{"compound": "iron titanium silicide (FeTi2Si2)", "space_group": "C2/m, monoclinic", "method": "GGA-PBEsol", "density of states within about 0.2 eV of the Fermi energy [states/eV per atom]": 0.558, "G_VRH [GPa]": 97.71, "Hill-averaged Young's modulus [GPa]": 246.8, "Voigt-Reuss-Hill Poisson ratio ν_VRH": 0.263, "isotropic aggregate V_P [km/s]": 7.754, "polycrystalline shear wave velocity [km/s]": 4.397}
{"compound": "amorphous In2O3-Ga2O3-Al2O3 (24 mol% Ga2O3 and 17 mol% Al2O3, balance In2O3)", "method": "r2SCAN with HSE06's shift", "remark": "a learned potential made the glass", "refractive index at 633 nm": 1.991}
{"compound": "LaNi2Zn4 intermetallic", "space_group": "P42/mnm, tetragonal", "method": "r²SCAN", "L* (CIELAB colour)": 81, "redness (a*)": 2, "b* value": 2, "C*": 3}
{"compound": "Zr2MnIr3 intermetallic", "space_group": "R-3m, rhombohedral", "method": "r²SCAN", "per-atom electron population of the occupied Zr(4d) states": 3.0, "Zr 4d-band center vs. E_F (occupied states) [eV]": -2.73, "per-atom electron population of the occupied Mn(3d) states": 5.6, "Mn 3d-band center vs. E_F (occupied states) [eV]": -2.82, "per-atom electron population of the occupied Ir(5d) states": 7.9, "Ir 5d-band center vs. E_F (occupied states) [eV]": -3.46}
{"compound": "layered CrLiO2", "system": "H interstitial defect", "method": "r2SCAN+U", "interstitial hydrogen binding energy [eV]": -2.19, "volume change on inserting one H atom [Å^3]": 4.8, "ΔM_tot of the cell on adding one H atom [Bohr magnetons]": 1}
{"compound": "copper cobalt gallium sulfide (CuCo4GaS8)", "space_group": "F-43m, cubic", "system": "mobile holes (h⁺)", "method": "HSE06 + SOC", "(S²σ/τ)_max at T = 300 K [×10¹⁰ W/(m K² s)]": 14, "(S²σ/τ)_max at T = 600 K [×10¹⁰ W/(m K² s)]": 39, "(S²σ/τ)_max at T = 900 K [×10¹⁰ W/(m K² s)]": 60}
{"compound": "silver gold selenide (AgAuSe4)", "space_group": "P2/c, monoclinic", "system": "300 K", "method": "r²SCAN", "median mean free path of heat-carrying phonons [nm]": 36, "median group velocity v_g of the heat carriers [km/s]": 1.5, "median lifetime of the phonons responsible for heat conduction [ps]": 22}
{"compound": "lithium bismuth telluride (Li3BiTe4)", "space_group": "I4/mmm, tetragonal", "method": "HSEsol", "density of states within about 0.2 eV of the Fermi energy [states/eV per atom]": 0.687}
{"compound": "ZnMnO3", "space_group": "R-3", "method": "r2SCAN+U", "valence-band hole effective mass within the ab plane [mₑ]": 2.9, "c-axis hole mass m_h,c [mₑ]": 2.8}
{"compound": "ScPtPdIn intermetallic", "space_group": "F-43m, cubic", "system": "(111) in-plane biaxial strain of -3.6%", "method": "r2SCAN+SOC", "calculated bandgap energy [eV]": 0.0}
{"compound": "BeHfO3 gate dielectric on GaN", "method": "r2SCAN with hybrid band edges", "remark": "a learned potential made the glass", "valence band offset (GaN relative to BeHfO3) [eV]": 1.18}
{"compound": "HgCu2SiSeS3", "space_group": "Cm, monoclinic", "method": "r²SCAN", "ε_elec from r2SCAN": 8.92}